crystal, symmetry, theory, result
Sn3S2Se4, C2/m, PET-OMAD-S+D3(BJ) (machine-learned potential), unit-cell volume (18 atoms) 409.3 Å³
rhombohedral SnPb₃Te₄, R3m, r2SCAN+rVV10, unit-cell volume (hexagonal axes) 811.2 Å³; number of formula units Z 3
trigonal Zn₈S₅Se₂Te, P3m1, DFT-r2SCAN, unit-cell volume 342.0 Å³; number of formula units Z 1
monoclinic TeS₂ (tellurium disulfide), C2, r2SCAN+D3(BJ)-ATM+SOC, unit-cell volume (6 atoms) 165.1 Å³
InSb (indium antimonide), -, DFT-PBE, unit-cell volume (Z = 4) 289.7 Å³
tetragonal CuZrHf, I4mm, DFT-r2SCAN, unit-cell volume 113.6 Å³; number of atoms in the cell 6
ScIrCoSi, F-43m, PET-OMat-S (machine-learned potential), unit-cell volume 222.9 Å³; number of formula units Z 4
orthorhombic ordered Hf₀.₂₅Ti₀.₅Zr₀.₂₅O₂, Imm2, DFT-HSE06, unit-cell volume 274.4 Å³; number of atoms in the cell 24; volume per atom 11.43 Å³